DFT (PBEsol) run on GaAlAs2 (P-4m2) finished: unit cell volume = 182.6 Å³, number of formula units Z = 2, volume per atom = 22.82 Å³
r2SCAN meta-GGA run on Al4BAs3Sb2 (R3m) finished: unit cell volume (hexagonal axes, Z = 3) = 710.9 Å³
r2SCAN meta-GGA run on F2InO6Se2Tl (Pm) finished: cell volume (12 atoms) = 187.0 Å³
DFT (PBEsol) run on F6RbRhSr (F-43m) finished: unit cell volume (36 atoms) = 519.3 Å³
GAM run on ordered Cd0.5Hg0.5Se (R3m) finished: unit cell volume (hexagonal axes) = 771.7 Å³, number of atoms in the cell = 24
r2SCAN+rVV10 run on strontium metaborate (Aea2) finished: unit cell volume = 338.0 Å³, number of formula units Z = 4
MACE-MPA-0 (machine-learned potential) run on AgBi3O6 (P2/m) finished: unit cell volume (10 atoms) = 159.8 Å³
PET-OMat-S (machine-learned potential) run on BiInNi2 (Pmn2_1) finished: unit cell volume (Z = 2) = 142.0 Å³
DFT (PBE) run on LiSc4Sn3 (P-6c2) finished: unit-cell volume = 367.8 Å³, number of atoms in the cell = 16
r2SCAN meta-GGA run on SrY2O4 (Cmcm) finished: unit-cell volume (28 atoms) = 416.1 Å³
r2SCAN meta-GGA run on KBa7Sr7Cm(O2)16 (P1) finished: conventional cell volume = 747.8 Å³, number of atoms in the cell = 48
MS2 run on gallium antimonide-I finished: cell volume V (8 atoms) = 227.9 Å³
DFT (PBEsol) run on RuTa (R-3m) finished: volume of the unit cell (hexagonal axes, Z = 3) = 94.35 Å³
PET-OMat-S (machine-learned potential) run on WVC2 (P31m) finished: volume of the conventional unit cell = 126.9 Å³, number of formula units Z = 3, volume per atom = 10.58 Å³
HSE06 hybrid DFT run on FeNiSe4 (P21/c) (remark: doubtful) finished: unit-cell volume = 211.5 Å³, number of formula units Z = 2, volume per atom = 17.62 Å³
DFT-LDA run on B2 nickel monoaluminide finished: cell volume V = 22.82 Å³, number of atoms in the cell = 2, volume per atom = 11.41 Å³